Within r2SCAN+rVV10, Fm-3m Au(111) on Fm-3m LaP(100), fit 2 is found to have a d_min (film–substrate) of 2.45 Å and an interface dipole barrier of 1.70 eV.
SrPtGa [P63/mmc] was studied in DFT-r2SCAN, where its colour parameter L* equals 78, its a* value equals -6, its CIELAB b* equals 0.00 and its C* value in CIELAB color space equals 6.
Within DFT-r2SCAN, hexagonal Gd3CdAlS7 [P63] is found to have a r.m.s. amplitude of thermal vibration of Gd along the c-axis at T = 298 K of 0.094 Å, a 298 K rms displacement ⟨u_⊥c²⟩^(1/2) of gadolinium atoms of 0.096 Å, a r.m.s. amplitude of thermal vibration of Cd along the c-axis at T = 298 K of 0.090 Å, a 298 K rms displacement ⟨u_⊥c²⟩^(1/2) of cadmium atoms of 0.103 Å, a r.m.s. amplitude of thermal vibration of Al along the c-axis at T = 298 K of 0.078 Å and a 298 K rms displacement ⟨u_⊥c²⟩^(1/2) of aluminum atoms of 0.095 Å.
A neutral C interstitial in CaCu12 [C2/m] (26-atom cell) was studied in DFT-r2SCAN, where its maximum host-atom displacement Δr_max equals 0.107 Å.
Within r2SCAN+rVV10, tetragonal Ca2Sc2Bi2S [I4/mmm] is found to have a Ca 3d partial density of states at the Fermi level per eV per Ca atom of 0.51, a Sc 3d partial density of states at the Fermi level per eV per Sc atom of 1.62, a Bi 6s partial density of states at the Fermi level per eV per Bi atom of 0.014, a Bi 6p partial density of states at the Fermi level per eV per Bi atom of 0.090 and a S 3p partial density of states at the Fermi level per eV per S atom of 0.056.
tetragonal LaYMg2 [P4/mmm] was studied in DFT-r2SCAN, where its unscreened Drude ħω_p equals 2.87 eV, its lowest volume plasmon energy E_p equals 10.78 eV, its plasmonic figure of merit −ε′/ε″ at 633 nm equals 0.33, its solar absorptivity of the opaque material equals 40 %, its T_vis of a 10 nm film equals 28 % and its spectral width of the indefinite-permittivity range equals 0.00 eV.
Within r2SCAN+SOC, monoclinic Sn5Ge7 [Cm] is found to have a D(E) averaged from about 0.4 eV below to about 0.4 eV above E_F of 0.070 states/eV per atom.
Within MACE-MPA-0 (machine-learned potential), orthorhombic Pd2NiPtSi2 [Pmm2] ((3,3) superlattice) is found to have a formation energy of -0.6 eV/atom.
Within DFT-HSE06, a Zn substitutional on Cu neighboring a Cl substitutional on O in cuprite (Cu2O) is found to have a M_tot (q = +1) of 1 Bohr magnetons and a M_tot (q = 0) of 0 Bohr magnetons.
cubic PtPS [P213] was studied in PET-OMat-S (machine-learned potential), where its lowest optical phonon frequency at Γ (imaginary shown as negative) equals 83.42 cm^-1.
Within r2SCAN+rVV10, cubic Ag3TaTe4(100) surface [P-43m] is found to have a γ_surf of 0.4 J/m2.
Within DFT-HSE06, orthorhombic Ca2AgMg [Amm2] is found to have a computed bandgap energy of 0.0 eV.
Within DFT-r2SCAN, tetragonal SrFeRhSi2 [I-4m2] is found to have a stiffness matrix element C11 of 192 GPa, a stiffness matrix element C12 of 54.7 GPa, a stiffness matrix element C13 of 45.0 GPa, a stiffness matrix element C33 of 87.0 GPa, a stiffness matrix element C44 of 75.7 GPa and a stiffness matrix element C66 of 67.3 GPa.
KN2SO2F5 [P21/m] was studied in r2SCAN+rVV10, where its 2p orbital population per O atom (occupied states) equals 4.5, its band center ε_2p − E_VBM of occupied O states equals -2.54 eV, its 2p orbital population per F atom (occupied states) equals 5.3 and its band center ε_2p − E_VBM of occupied F states equals -5.18 eV.
Within DFT (LDA), orthorhombic Ta2PtPd [Cmmm] is found to have a volume of 16 Å^3/atom.
ZnGeSe [P3m1] (on the lattice of HgGeSe) was studied in mBEEF, where its reflectance at 589 nm equals 52.80 %, its n at 589 nm equals 4.677, its absorption index k at 589 nm equals 2.723, its n at 193 nm equals 0.628 and its absorption index k at 193 nm equals 1.956.
Within r2SCAN+rVV10, triclinic C24H24Cl2CuN8O10 [P-1] is found to have a fully spin-polarised energy range at the top of the valence band of 0.03 eV and an energy of the other spin channel's band edge above the conduction band minimum of 0.65 eV.
VGa [Cmcm] (on the lattice of TaGa) was studied in BEEF-vdW, where its D(E) averaged from about 0.2 eV below to about 0.2 eV above E_F equals 0.574 states/eV per atom and its mean carrier speed at the Fermi energy equals 2.212 10⁵ m/s.
Within DFT-r2SCAN, CaLa5Ga6 [Cmmm] is found to have an imaginary dielectric function ε_2 (interband only) at 3 eV of 9.5 and an imaginary dielectric function ε_2 (interband only) at 5 eV of 5.3.
An As substitutional on Te (site 5 of 5) in trigonal Zr4SnSe5Te5 [P3m1] (substituted fraction x = 1/15) was studied in rVV10, where its energy of substitution equals 1.1 eV.
Within r2SCAN0, Sc3VO4Cl4 [Fmm2] is found to have a computed bandgap energy of 4.7 eV.
trigonal KNaCu2Se2 [P-3m1] was studied in PET-OMAD-S (machine-learned potential), where its volume equals 22 Å^3/atom.
Within DFT-r2SCAN, orthorhombic RbSr2OsO5 [Immm] is found to have a closest Os–O contact distance of 1.95 Å, a closest Sr–O contact distance of 2.46 Å and a closest Rb–O contact distance of 3.03 Å.
Holes in monoclinic Sb4O5Cl2 [P21/c] was studied in HSE06 with spin–orbit coupling, where its 300 K Seebeck coefficient when doped to 1e+18 carriers per cubic centimeter equals 419 μV K⁻¹, its 300 K Seebeck coefficient when doped to 1e+19 carriers per cubic centimeter equals 227 μV K⁻¹, its 300 K Seebeck coefficient when doped to 1e+20 carriers per cubic centimeter equals 80 μV K⁻¹ and its 300 K Seebeck coefficient when doped to 1e+21 carriers per cubic centimeter equals 51 μV K⁻¹.